First-principles data

| Formula | Symmetry | Case | Theory | Remark | Result |
|---|---|---|---|---|---|
| α-cristobalite silicon(IV) oxide | P41212, no. 92 | - | LDA | - | direction-averaged hole mass mh (harmonic mean) 1.786 mₑ |
| ytterbium orthotantalate | I41/amd, no. 141 | - | PBEsol | 4f levels left out | direction-averaged hole mass mh (harmonic mean) 1.918 mₑ; VRH shear modulus G 36.40 GPa; polycrystalline Young's modulus (Hill) 101.0 GPa; C11 258.1 GPa; C12 91.22 GPa |
| Lu2ZnTiO6 (lutetium zinc titanium oxide) | R-3, no. 148 | - | MS-B86bl | - | direction-averaged hole mass mh (harmonic mean) 1.071 mₑ |
| O6 Sb1 Y1 Zr1 | P-31c, no. 163 | - | PBEsol | doubtful | direction-averaged hole mass mh (harmonic mean) 1.854 mₑ |
| C10H9BrN2O | P-1, no. 2 | - | r²SCAN+D3(BJ) | - | direction-averaged hole mass mh (harmonic mean) 3.436 mₑ |
| Pb3Ti2SnO9 (lead titanium tin oxide) | Cm, no. 8 | -1.5% uniaxial strain along [001] | r2SCAN | - | direction-averaged hole mass mh (harmonic mean) 0.655 mₑ; E_strained − E_unstrained 2.289 meV per atom; σ (uniaxial, tension positive) -3.441 GPa |
| Cd2MnS3 (cadmium manganese sulfide) | P63mc, no. 186 | - | PBEsol+U+SOC | not the ground state | direction-averaged hole mass mh (harmonic mean) 0.382 mₑ; maximum atom-resolved spin moment 4.602 μB; magnitude of the largest atomic orbital magnetic moment 0.002 μB |
| LiCaCl3 | R3c | - | rev-vdW-DF2 | - | direction-averaged hole mass mh (harmonic mean) 1.318 mₑ; VRH shear modulus G 13.46 GPa; polycrystalline Young's modulus (Hill) 34.73 GPa; C11 47.58 GPa; C12 22.42 GPa; C13 17.78 GPa |
| ZrSnS4 (zirconium tin sulfide) | P-4m2, no. 115 | - | r2SCAN | doubtful | direction-averaged hole mass mh (harmonic mean) 0.755 mₑ |
| S1 Se1 Sn1 Zn1 | P63mc, no. 186 | - | rev-vdW-DF2 | - | direction-averaged hole mass mh (harmonic mean) 0.566 mₑ |
| F2 La1 S2 Sb1 | Pmn21, no. 31 | - | r²SCAN+rVV10 | - | direction-averaged hole mass mh (harmonic mean) 1.249 mₑ |
| Ag1 Al1 S1 Se1 | I212121, no. 24 | - | r2SCAN | - | direction-averaged hole mass mh (harmonic mean) 1.045 mₑ; largest normal-mode wavenumber at the simulation cell's Brillouin-zone center 429.5 1/cm; enthalpy of mixing ΔH_mix from the I-42d end members AgAlSe2 and AgAlS2 4.512 meV per atom |